We ran r²SCAN's bands fitted to HSE06's (with spin-orbit coupling) on silver orthosilicate (#86) and found that its band gap of the bands used, in HSE06 with spin-orbit coupling is 1.84 eV. When HfMnRuAl intermetallic (#216) is calculated with r2SCAN, the sizes of spin moments (with spin-orbit coupling, Hf) is 0.16 μB, the sizes of spin moments (with spin-orbit coupling, Mn) is 3.72 μB, the sizes of spin moments (with spin-orbit coupling, Ru) is 0.38 μB and the net spin moment (with spin-orbit coupling) is 3.79 μB per formula unit. When GaCo2Ir2Cr2Si (#115) is calculated with LDA, the magnetic moment is 0.87 μB/atom. We ran r2SCAN on TiGe3O8 (#65) (temperature: 300) and found that its lattice thermal conductivity along c at 300 K by the Boltzmann equation in r2SCAN is 29.27 W/(m K). When a dilute Zn dopant in δ-dinickel silicide is calculated with r2SCAN (remark: it replaces Si; with a chemical potential of -1.27 eV for the replaced atom), the heat of solution from its element is -0.46 eV. We ran a dielectric-dependent hybrid + spin-orbit coupling on PbZrO3/Sr0.5Pb0.5HfO3 on PbZrO3(001) and found that its hole barrier from the first layer into the second is 0.068 eV, its computed first layer's gap is 3.495 eV and its computed second layer's gap is 4.355 eV. We ran r²SCAN with HSE06 band edges on N on O's site in delafossite CuRhO2 (R-3m) (in the growth that favours it most) and found that its formation energy with Fermi level at valence band top (charge -1) is 3.04 eV. We ran r²SCAN+rVV10 on lithium magnesium indium bromide (LiMgInBr6) (#163) and found that its nearest neighbours (Mg–Br) is 2.66 Å, its nearest neighbours (In–Br) is 2.69 Å and its nearest neighbours (Li–Br) is 2.79 Å.